- danburite (CaSi2B2O8), As_{i}: r2SCAN, against HSE06's band edges defect's donor level, below the conduction-band bottom 3.80 eV, defect's acceptor level, above the valence-band top 4.66 eV, defect's deepest level, from the nearer band edge 3.80 eV
- Cu1 In1 S5 Zn3 (space group P1, #1), Li_{Zn}, Wyckoff position 1a at (0.99, 0.4, 0.79), chemical potentials most favourable to the defect: r2SCAN with HSE06 band edges formation energy with Fermi level at valence band top (charge 0) 0.92 eV, formation energy with Fermi level at valence band top (charge -1) 1.06 eV
- Ag1 O2 Pd1 (space group P2/m, #10): HSE06 with spin–orbit coupling undoped Seebeck coefficient (600 K) -458 μV/K, undoped Seebeck coefficient (900 K) -371 μV/K
- HfAs2 (space group Pnma): LAK (remark: doubtful: it includes the strain energy of another functional's geometry) energy of formation -0.7 eV per atom
- SnGe (space group P21), (001) surface, 15.1 Å film, hydrogen-capped: HISS surface ionization energy 5.2 eV
- Cd2Zn3Se5 (space group I-4m2): DFT-r2SCAN volume 25 Å³ per atom
- Fr1 O6 Te1 V1 (space group Imma, #74): DFT-r2SCAN energy above hull 0.0 meV/atom, density 6.49 g/cm³, formation energy with spin-orbit coupling -1.828 eV/atom
- Au3 Bi2 Cs2 K1 (space group P21/m, #11): DFT-r2SCAN volume 38 Å³ per atom